Computed values

Formula & Space group & System & Theory & Remark & Calculated energy gap [eV] & measured \\
\hline
KCuS2 & Cmcm & (100) surface, 13.5 Å film & PBEsol+D3(BJ) & - & 0.20 & - \\
ordered NaBr$_{0.75}$Cl$_{0.25}$ & Pm$\bar{3}$m & - & HSE06@PBE & - & 5.40 & - \\
SrPt$_{3}$B & P4mm & - & DFT-r2SCAN & - & 0.00 & - \\
BaYAgTe3 & Cmcm & - & HSEsol & - & 1.23 & - \\
RbW & Pm$\bar{3}$m & - & PW91 & - & 0.00 & - \\
CsHgCl$_{3}$ & P3$_{2}$21 & - & DFT-HSE06 & - & 2.23 & - \\
zinc(II) selenide & - & ε_[111] = -2%, uniaxial & DFT-PBE & - & 1.19 & unstrained ZnSe (cubic, F-43m): band gap = 2.6 eV \\
CsNaTe & P4/nmm & - & DD-r2SCANH with spin-orbit coupling & - & 3.58 & - \\
Pr4Sc3Rh5O18 & P21 & no spin & DFT-r2SCAN & 4f levels left out & 1.15 & - \\
Rb2NaBiF6 & Fm-3m & - & DD-r2SCANH with spin-orbit coupling & - & 8.08 & - \\
double perovskite Pb$_{2}$MgTeO$_{6}$ & R$\bar{3}$ & - & DFT-HSE06 & - & 4.09 & - \\
RbAgTe & I4$_{1}$md & - & DFT-HSE06 & - & 1.21 & - \\